Within r2SCAN meta-GGA, an Y(La) center in amorphous O-La-Hf (18.2 at.% La and 18.2 at.% Hf, balance O) (site-averaged) (remark: the same calculation in HSE06 failed its lab check; a learned potential made the glass) is found to have a (0/+1) thermodynamic transition level above the valence band edge of 0.15 eV and an acceptor ionization energy (-1/0) of 3.91 eV.
Within HSE06 hybrid DFT, a Hf(Al) center in amorphous Al-N (50 at.% N, balance Al) (site-averaged) (remark: this method failed its lab check in oxides; a learned potential made the glass) is found to have a (0/+1) thermodynamic transition level above the valence band edge of 3.01 eV, a donor ionization energy (0/+1) of 0.51 eV, an acceptor ionization energy (-1/0) of 3.03 eV and a (-1/0) thermodynamic transition level below the conduction band edge of 0.49 eV.
An Ag(i) center in amorphous O-La-Al (20 at.% La and 20 at.% Al, balance O) (site-averaged) was studied in r2SCAN meta-GGA (remark: the same calculation in HSE06 failed its lab check; a learned potential made the glass), where its (+1/+2) thermodynamic transition level above the valence band edge equals 0.28 eV, its (0/+1) thermodynamic transition level above the valence band edge equals 3.26 eV, its acceptor ionization energy (-1/0) equals 2.84 eV and its (-1/+1) thermodynamic transition level above the valence band edge equals 3.05 eV.
Within HSE06 hybrid DFT, nickel substituting for dysprosium in DyPS4 [I41/acd] (site 8a: 0 0.25 0.38) (remark: 4f levels left out) is found to have an acceptor ionization energy (-1/0) of 0.79 eV, a (-1/0) thermodynamic transition level below the conduction band edge of 2.42 eV, a (-2/-1) thermodynamic transition level above the valence band edge of 2.28 eV and a (-2/-1) thermodynamic transition level below the conduction band edge of 0.93 eV.